First-principles data

- Ag4Sr3Zn2 (C2/m): r²SCAN rigidity modulus 16.0 GPa, Young's modulus E 42.5 GPa, Poisson's ratio ν 0.33, calculated density 5.80 g/cm3, bulk modulus under hydrostatic loading 38.2 GPa, universal anisotropy index A^U 0.34
- Bi5O12Y3 (I-43m): r²SCAN rigidity modulus 42 GPa, Young's modulus E 105 GPa
- Ti2ZnAl3 (Cmmm): r²SCAN rigidity modulus 86 GPa, Young's modulus E 207 GPa
- Hf2N4NbSc (P2/m): r²SCAN rigidity modulus 166 GPa, Young's modulus E 413 GPa, Poisson's ratio ν 0.24, calculated density 10.1 g/cm3, bulk modulus under hydrostatic loading 268 GPa, universal anisotropy index A^U 0.37
- O9Rh2Se3 (P6_3/m): r²SCAN rigidity modulus 23.2 GPa, Young's modulus E 58.5 GPa, Poisson's ratio ν 0.26, calculated density 4.88 g/cm3, bulk modulus under hydrostatic loading 38.8 GPa, universal anisotropy index A^U 0.87
- InS6Sc3 (R3): r²SCAN rigidity modulus 34.7 GPa, Young's modulus E 91.9 GPa, Poisson's ratio ν 0.32, calculated density 3.42 g/cm3, bulk modulus under hydrostatic loading 86.2 GPa, universal anisotropy index A^U 0.08
- Hf4O32PbSr23 (Cmmm): r²SCAN rigidity modulus 58 GPa, Young's modulus E 145 GPa
- Ba3CrO6 (Cmc2_1): r²SCAN rigidity modulus 15.6 GPa, Young's modulus E 40.9 GPa, Poisson's ratio ν 0.32, calculated density 4.61 g/cm3, bulk modulus under hydrostatic loading 36.1 GPa, universal anisotropy index A^U 0.34
- Ti2CoPd5 (Pmmm): r²SCAN rigidity modulus 90 GPa, Young's modulus E 232 GPa
- In2Ga8Al (P4/mmm): r²SCAN rigidity modulus 6.9 GPa, Young's modulus E 19.7 GPa, Poisson's ratio ν 0.43, calculated density 6.06 g/cm3, bulk modulus under hydrostatic loading 43.4 GPa, universal anisotropy index A^U 3.8
- MnP-type cobalt monophosphide: r²SCAN rigidity modulus 118 GPa, Young's modulus E 296 GPa
- B6IrOs2 (Cmcm): r²SCAN rigidity modulus 134 GPa, Young's modulus E 352 GPa
- Sc2SiS (Cmcm): r²SCAN rigidity modulus 70.8 GPa, Young's modulus E 173 GPa, Poisson's ratio ν 0.22, calculated density 3.48 g/cm3, bulk modulus under hydrostatic loading 104 GPa, universal anisotropy index A^U 0.56
- NbSiZr (P4/nmm): r²SCAN rigidity modulus 55 GPa, Young's modulus E 147 GPa
- ordered Sr2.5Ca0.5Sb2 (C2/m): r2SCAN+rVV10 rigidity modulus 13.2 GPa, Young's modulus E 34.5 GPa, Poisson's ratio ν 0.30, calculated density 4.24 g/cm3, bulk modulus under hydrostatic loading 25.8 GPa, universal anisotropy index A^U 4.1
- CaLa4N3O2 (R-3m): r2SCAN+rVV10 rigidity modulus 66 GPa, Young's modulus E 169 GPa
- CaNbO3 (Imma): r²SCAN rigidity modulus 76.6 GPa, Young's modulus E 202 GPa, Poisson's ratio ν 0.32, calculated density 4.87 g/cm3, bulk modulus under hydrostatic loading 182 GPa, universal anisotropy index A^U 0.69
- In2Ni4O12RhSb (R3): r2SCAN+U rigidity modulus 70 GPa, Young's modulus E 186 GPa
- Au2InMg2 (P4/mbm): r²SCAN rigidity modulus 29.4 GPa, Young's modulus E 78.4 GPa, Poisson's ratio ν 0.33, calculated density 9.50 g/cm3, bulk modulus under hydrostatic loading 76.5 GPa, universal anisotropy index A^U 1.2
- Ca3Ge4Rh2 (C2/m): r²SCAN rigidity modulus 37.9 GPa, Young's modulus E 97.0 GPa, Poisson's ratio ν 0.28, calculated density 5.51 g/cm3, bulk modulus under hydrostatic loading 72.5 GPa, universal anisotropy index A^U 0.90
- TmRh2Ge2 (I4/mmm): r²SCAN rigidity modulus 68.3 GPa, Young's modulus E 178 GPa, Poisson's ratio ν 0.30, calculated density 10.1 g/cm3, bulk modulus under hydrostatic loading 151 GPa, universal anisotropy index A^U 0.23
- potassium arsenide (P6_3/mmc): r2SCAN+rVV10 rigidity modulus 8 GPa, Young's modulus E 20 GPa
- C11H11ClN2O2S (P-1): r2SCAN+rVV10 rigidity modulus 5.0 GPa, Young's modulus E 13.2 GPa, Poisson's ratio ν 0.32, calculated density 1.58 g/cm3, bulk modulus under hydrostatic loading 11.2 GPa, universal anisotropy index A^U 4.6
- AuSbTe (C2/c): r2SCAN+rVV10 rigidity modulus 25 GPa, Young's modulus E 62 GPa
- La3GaC (Pm-3m): r²SCAN rigidity modulus 37 GPa, Young's modulus E 92 GPa
- LiTiO2 (P-1): r2SCAN+U rigidity modulus 66.2 GPa, Young's modulus E 166 GPa, Poisson's ratio ν 0.26, calculated density 3.80 g/cm3, bulk modulus under hydrostatic loading 112 GPa, universal anisotropy index A^U 0.97; vs expt.: LiTiO2 (Fm-3m): density = 3.8 g/cm³ (powder, cubic, disordered Li and Ti)
- BiCs10Cu4LiNb4Te20 (C2): r2SCAN+rVV10 rigidity modulus 7 GPa, Young's modulus E 19 GPa
- AgBGeO4 (I-4): r²SCAN rigidity modulus 41.1 GPa, Young's modulus E 111 GPa, Poisson's ratio ν 0.35, calculated density 5.08 g/cm3, bulk modulus under hydrostatic loading 126 GPa, universal anisotropy index A^U 0.29
- Ba2InGaO5 (Cmc21): r²SCAN rigidity modulus 34.6 GPa, Young's modulus E 90.9 GPa, Poisson's ratio ν 0.31, calculated density 6.25 g/cm3, bulk modulus under hydrostatic loading 79.9 GPa, universal anisotropy index A^U 2.2
- O4PtZn2 (P4_322): r²SCAN rigidity modulus 59.3 GPa, Young's modulus E 160 GPa, Poisson's ratio ν 0.35, calculated density 8.31 g/cm3, bulk modulus under hydrostatic loading 179 GPa, universal anisotropy index A^U 0.12
- Ag4S8ScY3 (R-3m): r2SCAN+rVV10 rigidity modulus 18.5 GPa, Young's modulus E 51.4 GPa, Poisson's ratio ν 0.39, calculated density 5.03 g/cm3, bulk modulus under hydrostatic loading 73.9 GPa, universal anisotropy index A^U 4.6
- magnesium peroxide (Pa-3): r²SCAN rigidity modulus 93.7 GPa, Young's modulus E 231 GPa, Poisson's ratio ν 0.23, calculated density 3.31 g/cm3, bulk modulus under hydrostatic loading 143 GPa, universal anisotropy index A^U 0.00; vs expt.: density = 3.3 g/cm³